1. zincblende GaAs, diffusion of interstitial ruthenium, q = +2: r2SCAN (remark: At the highest saddle the closed shell isn't the lowest electronic state; If the spin changes on the way, to 2 unpaired electrons, the barrier in r2SCAN in the smaller cell could be as low as 1.29 eV; If the spin changes on the way, to 4 unpaired electrons, the barrier in r2SCAN in the smaller cell could be as low as 1.36 eV) barrier to long-range migration in three dimensions 1.52 eV
2. corundum Al2O3, diffusion of interstitial gallium, q = +1: r2SCAN (remark: this method missed its lab check) E_mig for diffusion in three dimensions 1.84 eV
3. zincblende InP, diffusion of interstitial boron, q = +1: RPA+ on HSE06's orbitals E_mig for diffusion in three dimensions 0.93 eV
4. wurtzite ZnO, diffusion of interstitial iron, q = +3, unpaired electrons: 5: RPA+ on HSE06's orbitals (remark: In r2SCAN a form with the displaced host atom further from the guest, or the host further rearranged, lies up to 0.3 eV below the lowest compact form; this method missed its lab check) migration energy within the (0 0 1) plane 1.27 eV
5. Y2VO5 in C2/c, Y migration by the vacancy mechanism, charge: 3, path: the easiest: r2SCAN+U on a learned potential's paths migration barrier 1.63 eV
6. 4H-SiC, diffusion of interstitial boron, q = +1: r2SCAN (remark: this method missed its lab check) migration energy within the (0 0 1) plane 0.94 eV
7. ordered zincblende In0.5Ga0.5As, diffusion of interstitial platinum, q = 0: HSE06 E_mig for diffusion in three dimensions 0.65 eV
8. diamond-cubic C, diffusion of interstitial silicon, q = 0, unpaired electrons: 2: RPA+ on r2SCAN's orbitals (remark: If the spin changes on the way, to 0 unpaired electrons, the barrier in r2SCAN could be as low as 4.75 eV; If the spin changes on the way, to 0 unpaired electrons, the barrier in HSE06 could be as low as 4.83 eV, or lower if opposite spins part; The program warned of lost_moment) E_mig for diffusion in three dimensions 6.91 eV
9. AlAs in F-43m, Cr migration by the interstitial mechanism, zinc-blende, charge +1, unpaired electrons: 5: r2SCAN barrier to long-range migration in three dimensions 0.73 eV
10. rutile TiO2, titanium-vacancy-assisted migration of titanium-site zirconium, q = -4: RPA+ on r2SCAN's orbitals (remark: this method missed its lab check) [0 0 1] migration barrier 2.17 eV
11. zincblende BN, diffusion of interstitial calcium, q = +2: CCSD(T) embedded in RPA+ (remark: In r2SCAN a form with the displaced host atom further from the guest, or the host further rearranged, lies up to 0.3 eV below the lowest compact form; this method missed its lab check) E_mig for diffusion in three dimensions 2.17 eV
12. zincblende GaSb, diffusion of interstitial aluminum, q = +1: RPA+ on HSE06's orbitals (remark: The program warned of gap_may_close) E_mig for diffusion in three dimensions 1.71 eV
13. SiO2, Au migration by the interstitial mechanism, α-quartz, charge -1: CCSD(T) embedded in RPA+ (remark: this method missed its lab check) [0 0 1] migration barrier 0.38 eV
14. hexagonal La2O3, diffusion of interstitial chlorine, q = -1: r2SCAN (remark: In r2SCAN a form with the displaced host atom further from the guest, or the host further rearranged, lies up to 0.4 eV below the lowest compact form) migration barrier within the (0 0 1) plane 0.95 eV, upper-bound estimate of the three-dimensional migration energy barrier 2.21 eV
15. CdTe in F-43m, B migration by the interstitial mechanism, zinc-blende, charge +3: r2SCAN barrier to long-range migration in three dimensions 1.03 eV
16. GaN, Sn migration by the interstitial mechanism, wurtzite, charge +2: RPA+ on HSE06's orbitals (remark: this method missed its lab check) migration energy within the (0 0 1) plane 1.24 eV